Computed values

r²SCAN predicts that Y$_{4}$Ni$_{3}$Pd (Pm, #6) has a n(Y 4d) per atom summed over filled states of 2.1, a centroid of the occupied Y 4d PDOS (E$_{F}$ = 0) of -2.03 eV, a n(Ni 3d) per atom summed over filled states of 8.9, a centroid of the occupied Ni 3d PDOS (E$_{F}$ = 0) of -1.75 eV, a n(Pd 4d) per atom summed over filled states of 9.3 and a centroid of the occupied Pd 4d PDOS (E$_{F}$ = 0) of -3.70 eV.

HSE gives CsLi2BaCl5 (P4/mmm) a theoretical VBM–CBM gap of 6.3 eV.

r²SCAN gives CdTa$_{2}$O$_{6}$ (C2/m, #12) a lowest Γ-point phonon frequency excluding acoustic modes (imaginary reported as negative) of 83.78 cm⁻¹, a one-third of the trace of the high-frequency dielectric tensor of 4.127 and a long-wavelength index of refraction (isotropic average) of 2.031.

r2SCAN with HSE06 band edges gives the P$_{\mathrm{C}}$ defect in LiB$_{13}$C$_{2}$ (Imma, #74) a donor level (+1/0) above E$_{v}$ of 1.46 eV, a donor level (+1/0) below E$_{c}$ of 1.93 eV, an acceptor level (0/−1) above E$_{v}$ of 1.69 eV and an acceptor level (0/−1) below E$_{c}$ of 1.70 eV.